Computed values

- Ni<sub>2</sub>Ir (Pnma): DFT-r2SCAN cell volume V (12 atoms) 143.8 Å³